DFT results

Within DFT (r2SCAN), NiPt2Ru3 (space group P4/mmm) ((100) biaxial strain, ε = +1.5%) is found to have an atomic volume of 13.8 Å^3/atom.
VP3O9 (space group P2_12_12_1) was studied in r2SCAN+U, where its main component Vzz of the EFG tensor at V equals -7.48 ×10²¹ V/m², its asymmetry parameter η of the V EFG tensor equals 0.10, its V quadrupolar coupling constant CQ (absolute value) equals 9.41 MHz and its highest pure quadrupole resonance frequency of vanadium equals 2.01 MHz.
H_i in In8Ba8O19 (space group Cm) was studied in DD-RSH-CAM, where its E(+/−) - E_VBM equals 2.65 eV and its E_CBM - E(+/−) equals 0.76 eV.
Within r2SCAN with HSE06 band edges, Mg on Al's site in CaAl2SiO6 (space group Cc) (site 4a at 0.01 0.41 0.52) is found to have an E_ZPL (electron capture, initial charge 0) of 5.39 eV, a Franck–Condon shift for electron capture at charge 0 of 1.04 eV, an average vibrational quantum for electron capture by a centre of charge 0 of 68 meV, a lower limit of the Huang-Rhys parameter for electron capture at q = 0 of 15.2, a classical barrier for electron capture by multiphonon emission at a center of charge 0 of 4.54 eV and a luminescence peak if a centre of charge 0 captures an electron radiatively of 4.35 eV.
Within hybrid DFT (HSE06), OsCsF6 (space group R-3m) is found to have a density ρ of 4.570 g/cc, a nearest-neighbor distance averaged over all atoms of 2.046 Å, a lattice parameter a of 8.177 Å and a lattice constant c of 8.229 Å.
Within DFT (r2SCAN), Pt3NiCa2As4 (space group P-4m2) is found to have a main component Vzz of the EFG tensor at Ca of 0.54 ×10²¹ V/m², an asymmetry parameter η of the Ca EFG tensor of 0.51, a Ca quadrupolar coupling constant CQ (absolute value) of 0.535 MHz, a highest pure quadrupole resonance frequency of calcium of 0.112 MHz, a main component Vzz of the EFG tensor at Ni of -0.36 ×10²¹ V/m² and an asymmetry parameter η of the Ni EFG tensor of 0.00.
Within DFT (r2SCAN), TaZr2BaC2N2 (space group R-3m) is found to have a modulus of elasticity in shear of 138 GPa and a Young's modulus E of 337 GPa.
I4/mmm Ba3In2O6(001) on P42/mnm TiO2(100) was studied in r2SCAN+rVV10, where its work of separation per unit area equals 0.889 J/m², its minimum interfacial distance equals 1.81 Å and its potential step due to the interface dipole equals -2.74 eV.
MnW3B4 (space group Pmm2) was studied in r2SCAN + spin-orbit coupling, where its Mn orbital magnetic moment (spin quantization axis along b) equals 0.094 Bohr magnetons and its orbital contribution to the Mn magnetic moment with spins oriented along the a axis equals 0.068 Bohr magnetons.
Ru4Co3Ta (space group P-6m2) was studied in DFT (r2SCAN), where its magnetic moment equals 0.00 Bohr magnetons per atom.
Within DFT (r2SCAN), Sr3Pt4Sn4 (space group I-43m) is found to have a real permittivity ε′ at 633 nm of -7.2 and an absorptive part ε2 of the complex permittivity for 633 nm light of 13.
BaZnS2O8 (space group P-3) was studied in r2SCAN shifted to the HSE06 gap, where its direct absorption onset at α = 1 μm⁻¹ equals 8.42 eV, its calculated blueshift of the absorption onset from the bandgap equals 1.06 eV, its direct absorption onset at α = 10 μm⁻¹ equals 8.79 eV, its direct absorption coefficient at 589 nm equals 0.00 per μm and its photovoltaic efficiency limit of a 0.5 μm film from direct optical transitions equals 0.0 %.